Simulation summary

Crystal	Space group	Theory	Result
YTaPt6	P4/mmm	r2SCAN	interband ε2 (3 eV) 27; interband ε2 (5 eV) 9.7
Ca2Mo2Si2C	C2/m	r2SCAN	interband ε2 (0.5 eV) 42; interband ε2 (0.75 eV) 26; interband ε2 (1 eV) 17; interband ε2 (1.25 eV) 17; interband ε2 (1.5 eV) 16; interband ε2 (2 eV) 16
CaTa4N6	Cmcm	r2SCAN	interband ε2 (3 eV) 6.2; interband ε2 (5 eV) 7.2
SrNiPtAl5	Imm2	r2SCAN	interband ε2 (3 eV) 13; interband ε2 (5 eV) 6.3
Y5Rh4Zn	P4/mmm	r2SCAN	interband ε2 (3 eV) 8.7; interband ε2 (5 eV) 9.5
Y2Mg3Rh2	C2/m	r2SCAN	interband ε2 (3 eV) 11; interband ε2 (5 eV) 5.8
La3Mg4Al2	C2/m	r2SCAN	interband ε2 (3 eV) 8.8; interband ε2 (5 eV) 5.4
YFe3Si2	P6/mmm	r2SCAN	interband ε2 (3 eV) 13; interband ε2 (5 eV) 9.0
LiIrAl2	Fm-3m	r2SCAN	interband ε2 (0.5 eV) 37; interband ε2 (0.75 eV) 30; interband ε2 (1 eV) 20; interband ε2 (1.25 eV) 11; interband ε2 (1.5 eV) 6.3; interband ε2 (2 eV) 3.4
PrNi2In	Pmma	r2SCAN	interband ε2 (3 eV) 11; interband ε2 (5 eV) 6.3
Sc3MgPt4	P4/mmm	r2SCAN	interband ε2 (3 eV) 5.0; interband ε2 (5 eV) 14
ordered Hf0.25Zr0.75Mo2	R3m	r2SCAN	interband ε2 (3 eV) 22; interband ε2 (5 eV) 13
CuInSe2	P3m1	r²SCAN+rVV10	interband ε2 (3 eV) 5.4; interband ε2 (5 eV) 12
Ba3Au9Sn2	Immm	r2SCAN	interband ε2 (3 eV) 7.0; interband ε2 (5 eV) 5.6
Y2Rh5GeB2	P4/mbm	r2SCAN	interband ε2 (3 eV) 14; interband ε2 (5 eV) 11
Ba3Ag4Ga4	Immm	r2SCAN	interband ε2 (0.5 eV) 86; interband ε2 (0.75 eV) 51; interband ε2 (1 eV) 37; interband ε2 (1.25 eV) 28; interband ε2 (1.5 eV) 20; interband ε2 (2 eV) 9.4